First-principles data

[vdW-DF] Br6NbV in Fm-3m (remark: another spin order may be lower): total magnetic moment = 2.0 μB/formula unit